We ran OFR2 on stannite copper cobalt tin sulfide and found that its Co spin moment is 2.06 μB.